Calculated properties

At the HSE level, the (311̄) surface plane of MgGa₄O₇ (C2/c) (outermost layer 2 O, subsurface Ga₂O, from the bulk band edges) shows a surface electron affinity χ of 4.12 eV. According to HISS, the (100) surface plane of Cs₄RuO₄ (I4/m) (12.8 Å thick layer) (remark: not the ground state) has a surface electron affinity χ of 0.89 eV. At the HSE06+D3 level, an isolated sheet of CeH₂P₂O₆ (P3̄m1) (1 layer thick) shows a surface electron affinity χ of 4.37 eV. According to r²SCAN, the (101̄0) surface plane of MgHgS₂ (P3m1) (outermost layer HgS, subsurface MgS, from the bulk band edges) has a surface electron affinity χ of 5.10 eV. At the HSE level, the (100) surface plane of barium zinc oxysulfide (Pca2₁) (12.5 Å thick layer) shows a surface electron affinity χ of 1.73 eV. At the HSE level, the (111̄) surface plane of Be₂Ge₂As₃P (C2) (outermost layer GeAs, subsurface BeAs, from the bulk band edges) shows a surface electron affinity χ of 4.14 eV. At the r²SCAN level, the (110) surface plane of Mg₂Ge₃O₈ (C2/m) (outermost layer O, subsurface O and Mg, from the bulk band edges) shows a surface electron affinity χ of 3.83 eV. According to HSE, the (114) surface plane of Mg₄Te₃Se (P4̄m2) (outermost layer Mg₄Te₃Se, subsurface Mg₄Te₃Se, from the bulk band edges) has a surface electron affinity χ of 3.30 eV. At the HSE level, a film with its surfaces parallel to the (110) planes of KNa₂P (thickness: approx. 8 Å, indexing: ordered cell, substitution: Li for outermost Na) shows an electron affinity χ of 2.62 eV. At the r²SCAN level, the (010) surface plane of RbCuO₂ (Cmcm) (outermost layer Rb, subsurface 2 O, from the bulk band edges) shows a surface electron affinity χ of 1.85 eV. At the HSE level, the (001) surface plane of Ni₃Mo₂O₈(SeO₃) (P1̄) (outermost layer O, subsurface 2 O, from the bulk band edges) shows a surface electron affinity χ of 4.38 eV. At the r²SCAN level, the (101) surface plane of tetrarooseveltite (bismuth orthoarsenate) (outermost layer Bi, subsurface O, from the bulk band edges) shows a surface electron affinity χ of 2.99 eV. According to HSE, the (100) surface plane of Cs₂AgCl₃ (Pnma) (outermost layer Cs, subsurface Cl, from the bulk band edges) has a surface electron affinity χ of 1.14 eV. According to r²SCAN, an isolated sheet of MnC₂O₆ (R3̄) (number of layers: 4) has a surface electron affinity χ of 5.72 eV. According to HSE, the (0001) surface plane of SnGeTe₂ (R3̄m) (outermost layer half a layer of Sn, subsurface Te, from the bulk band edges) has a surface electron affinity χ of 3.61 eV. According to DFT-LDA, the (100) surface plane of In₃P₂As (Pmn2₁) (6.3 Å thick layer) has a surface electron affinity χ of 4.69 eV. At the HSE level, the (101̄4) surface plane of Nb₂Ru₃Ge₂ (R3m) (outermost layer half a layer of Ru, subsurface NbGe, from the bulk band edges) shows a surface electron affinity χ of 3.57 eV. According to HSE06+D3(BJ), a sheet of MgSn7O8 (Amm2) (2 layers) (remark: doubtful) has a surface electron affinity χ of 2.61 eV. According to rVV10, an isolated sheet of In₃Ga₃S₂Te₄ (Cm) (number of layers: 2) has a surface electron affinity χ of 4.49 eV. According to HSE, the (001) surface of La3NbO7 (C2221) (ending in O over O and LaNb, from the bulk band edges) has a surface electron affinity χ of 2.13 eV. At the HSE level, the (101̄0) surface plane of rubidium hexafluorozirconate (P3̄m1) (outermost layer RbF, subsurface 2 F, from the bulk band edges) shows a surface electron affinity χ of -0.14 eV. At the HSE level, the (111) surface plane of chromium(III) nitride (Cmcm) (outermost layer half a layer of Cr, subsurface N, from the bulk band edges) shows a surface electron affinity χ of 2.47 eV. At the HSE level, the (011) surface plane of Rb₂PdSe₂ (Immm) (outermost layer Rb, subsurface Se, from the bulk band edges) shows a surface electron affinity χ of 1.90 eV. At the MS1 level, the (110) surface plane of caesium peroxide (Cmce) (15.9 Å thick layer) shows a surface electron affinity χ of 0.60 eV. At the vdW-DF3-opt1 level, the (001) surface plane of zinc tungsten oxide (P2₁/c) (5.1 Å thick layer) shows a surface electron affinity χ of 4.71 eV. At the HSE level, the (112̄0) surface plane of HgCdTe₂ (P3m1) (outermost layer HgCdTe₂, subsurface HgCdTe₂, from the bulk band edges) shows a surface electron affinity χ of 4.77 eV. According to HSE12s, the (010) surface plane of Ca₂PF (Pmmn) (4.2 Å thick layer) has a surface electron affinity χ of 1.84 eV. According to HSE, the (001) surface plane of BaF₃ (Pmmn) (outermost layer 2 F, subsurface Ba, from the bulk band edges) has a surface electron affinity χ of 6.01 eV. At the r²SCAN level, the (010) surface plane of PbTi₂O₆ (C2/m) (outermost layer PbTi₂O₆, subsurface PbTi₂O₆, from the bulk band edges) shows a surface electron affinity χ of 5.88 eV. At the r²SCAN level, the (111̄) surface plane of Ag₂NiCr₂S₆ (C2/m) (outermost layer S, subsurface AgCr, from the bulk band edges) shows a surface electron affinity χ of 5.68 eV. At the GGA-PBEsol level, the (110) surface plane of Fr₂Se (Fm3̄m) (6.0 Å thick layer) shows a surface electron affinity χ of 1.61 eV. At the vdW-DF3-opt1 level, Te substituting for Se in a sheet of Mg2SeI2 (1 in 9) shows an electron affinity χ of 3.79 eV.